Formula	Symmetry	Functional	Lightness in the CIE L*a*b* color space	Redness (a*)	b* value	Metric chroma C*ab
Sc2Se	P63/mmc	r2SCAN	66	3	10	10